[r2SCAN+rVV10] Cu2MnAlTe4 [I-42m]: volume = 27.2 Å³/atom
[r2SCAN meta-GGA] intermetallic BaPdIn₅ [P4/mmm, tetragonal]: volume = 26.6 Å³/atom
[r2SCAN meta-GGA] francium potassium ytterbium fluoride (Fr₂KYbF₆) [Fm-3m, cubic]: volume = 21.1 Å³/atom
[r2SCAN meta-GGA] hafnium zirconium carbide (HfZr₂C) [I4/mmm, tetragonal]: volume = 18.3 Å³/atom
[DFT-LDA] ordered Al₂Sn₀.₅Si₀.₅Te [I-4, tetragonal]: volume = 27.3 Å³/atom
[r2SCAN+U+rVV10] cesium mercury manganese bromide (Cs₂HgMnBr₆) [Fm-3m, cubic]: volume = 32.5 Å³/atom
[DFT (PBEsol)] Ge₆Si₅C₃ [Cm, monoclinic], +2% [001] uniaxial strain: volume = 16.8 Å³/atom
[DFT (PBEsol)] CdZn3Se3Te [R3m]: volume = 25.1 Å³/atom
[r2SCAN meta-GGA] V3Fe5Zn2 [R-3m]: volume = 12.7 Å³/atom
[r2SCAN meta-GGA] Sr3Pd6Ga2 [Im-3m]: volume = 20.9 Å³/atom
[r2SCAN+U] Sr₃Cr₂Si₃O₁₂ [Ia-3d, cubic]: volume = 11.7 Å³/atom
[r2SCAN meta-GGA] CsAuCd2 [R3m]: volume = 34.6 Å³/atom
[r2SCAN+D3(BJ)] Mo3S4SeTe [Cm], at 2 GPa: volume = 18.9 Å³/atom
[r2SCAN meta-GGA] ordered Cd₀.₇₅Hg₀.₂₅SbAs₀.₇₅P₀.₂₅ [R3m, rhombohedral]: volume = 25.1 Å³/atom
[r2SCAN+rVV10] 1T-hafnium diselenide [P-3m1, trigonal]: volume = 25.2 Å³/atom
[r2SCAN meta-GGA] potassium gadolinium vanadium oxide (K₃GdV₂O₈) [P2₁/m, monoclinic]: volume = 15.5 Å³/atom
[r2SCAN meta-GGA] scandium tin iodide (Sc₂SnI₂) [R-3m, rhombohedral]: volume = 32.0 Å³/atom
[r2SCAN+rVV10] NaPbCd2Cl8 [P2/m]: volume = 25.7 Å³/atom
[r2SCAN meta-GGA] intermetallic IrCoZn₂ [P4/mmm, tetragonal]: volume = 13.0 Å³/atom
[r2SCAN meta-GGA] intermetallic NiPt [Pmma, orthorhombic], under an applied pressure of 3 GPa: volume = 13.0 Å³/atom
[r2SCAN meta-GGA] RhAl0.75Mn0.25 [Pm-3m], random alloy: volume = 13.4 Å³/atom
[DFT (PBEsol)] ordered PbZr₀.₅Ti₀.₅O₃ [Cm, monoclinic], (010)-plane biaxial strain: -1.5%: volume = 13.3 Å³/atom
[MACE-MPA-0 (machine-learned potential)] Sc2IrNi [Fm-3m]: volume = 16.5 Å³/atom
[DFT (PBEsol)] intermetallic Fe₅Sn [P2/m, monoclinic]: volume = 12.4 Å³/atom